{"compound": "V3MnRu2", "space_group": "P4/mmm", "system": "99Ru Mössbauer spectrum", "method": "r2SCAN", "Ru Mössbauer shift δ (w.r.t. Ru metal) [mm/s]": 0.08, "electric quadrupole interaction parameter eQV_zz for ruthenium [mm/s]": 0.03, "Vzz at the Ru nucleus [×10²¹ V/m²]": 0.36, "(Vxx − Vyy)/Vzz at the Ru site": 0.00}
{"compound": "Y5Ru2In2", "space_group": "Cmce", "system": "99Ru Mössbauer spectrum", "method": "r2SCAN", "Ru Mössbauer shift δ (w.r.t. Ru metal) [mm/s]": 0.22, "electric quadrupole interaction parameter eQV_zz for ruthenium [mm/s]": 0.33, "Vzz at the Ru nucleus [×10²¹ V/m²]": 4.32, "(Vxx − Vyy)/Vzz at the Ru site": 0.39}